Crystal	Symmetry	Theory	Result
BaMg₂AuAg	Fmm2	DFT (r2SCAN)	unit cell volume (20 atoms) 517.2 Å³
thallium(I) pertechnetate	I4₁/amd	DFT (r2SCAN)	unit cell volume 489.1 Å³; number of atoms in the cell 24
niobia	P2/m	DFT (PBE)	volume of the unit cell 98.79 Å³; number of formula units Z 1
Y₂Sc₂AlN₅	R3m	DFT (PBEsol)	cell volume V (hexagonal axes, 30 atoms) 355.2 Å³
HgGeSb₂	R3m	DFT (PBEsol)	unit cell volume (hexagonal axes, Z = 3) 380.0 Å³
Mg₄CuSe₅	I4/mmm	PET-OMat-S (machine-learned potential)	unit-cell volume 403.0 Å³; number of formula units Z 2
Lu2RuAgC	P4/mmm	DFT (r2SCAN)	unit cell volume (Z = 1) 89.80 Å³
Pt₄HgCu₅	P4/mmm	DFT (PBEsol)	cell volume 137.3 Å³; number of formula units Z 1; volume per atom 13.73 Å³